DFT results

r²SCAN run on Ti2IrCu in P4/mmm finished: interband ε2 (0.5 eV) = 46, interband ε2 (0.75 eV) = 49, interband ε2 (1 eV) = 41, interband ε2 (1.25 eV) = 34, interband ε2 (1.5 eV) = 22, interband ε2 (2 eV) = 17
r²SCAN run on Y2Ni3Si in P63/mmc finished: interband ε2 (3 eV) = 15, interband ε2 (5 eV) = 7.3
r²SCAN+rVV10 run on Y5PTe4 in I4/mmm finished: interband ε2 (3 eV) = 4.7, interband ε2 (5 eV) = 9.1
r²SCAN run on Cr5Ir in Cmmm finished: interband ε2 (0.5 eV) = 35, interband ε2 (0.75 eV) = 33, interband ε2 (1 eV) = 29, interband ε2 (1.25 eV) = 30, interband ε2 (1.5 eV) = 36, interband ε2 (2 eV) = 24
r²SCAN run on SrRu2Al9 in P6/mmm finished: interband ε2 (0.5 eV) = 33, interband ε2 (0.75 eV) = 19, interband ε2 (1 eV) = 23, interband ε2 (1.25 eV) = 22, interband ε2 (1.5 eV) = 14, interband ε2 (2 eV) = 20
r²SCAN run on Ru2SbTe3 in Pm finished: interband ε2 (3 eV) = 22, interband ε2 (5 eV) = 11
r²SCAN run on TiTa2W3 in P4/mmm finished: interband ε2 (0.5 eV) = 61, interband ε2 (0.75 eV) = 24, interband ε2 (1 eV) = 19, interband ε2 (1.25 eV) = 16, interband ε2 (1.5 eV) = 18, interband ε2 (2 eV) = 13
r²SCAN run on BaIr2Al5 in Immm finished: interband ε2 (0.5 eV) = 36, interband ε2 (0.75 eV) = 23, interband ε2 (1 eV) = 24, interband ε2 (1.25 eV) = 22, interband ε2 (1.5 eV) = 16, interband ε2 (2 eV) = 9.6
r²SCAN run on WCoNiRu in Pmmm finished: interband ε2 (3 eV) = 28, interband ε2 (5 eV) = 9.3
r²SCAN run on Fe2AlGe in P4/mmm finished: interband ε2 (3 eV) = 12, interband ε2 (5 eV) = 9.9
r²SCAN run on ScFe4Sn in F-43m finished: interband ε2 (0.5 eV) = 92, interband ε2 (0.75 eV) = 57, interband ε2 (1 eV) = 31, interband ε2 (1.25 eV) = 20, interband ε2 (1.5 eV) = 24, interband ε2 (2 eV) = 27
r²SCAN run on HfZrP2S2 in Imm2 finished: interband ε2 (3 eV) = 16, interband ε2 (5 eV) = 13
r²SCAN run on Sc3Co2Al in P4/mmm finished: interband ε2 (3 eV) = 16, interband ε2 (5 eV) = 8.4
r²SCAN run on Ti3PtC in Cmcm finished: interband ε2 (0.5 eV) = 65, interband ε2 (0.75 eV) = 50, interband ε2 (1 eV) = 40, interband ε2 (1.25 eV) = 35, interband ε2 (1.5 eV) = 27, interband ε2 (2 eV) = 20
r²SCAN run on La5Ga2Ge5 in C2/m finished: interband ε2 (0.5 eV) = 46, interband ε2 (0.75 eV) = 34, interband ε2 (1 eV) = 28, interband ε2 (1.25 eV) = 27, interband ε2 (1.5 eV) = 26, interband ε2 (2 eV) = 20
r²SCAN run on TiRhPd2 in P4/mmm finished: interband ε2 (0.5 eV) = 20, interband ε2 (0.75 eV) = 25, interband ε2 (1 eV) = 28, interband ε2 (1.25 eV) = 34, interband ε2 (1.5 eV) = 54, interband ε2 (2 eV) = 49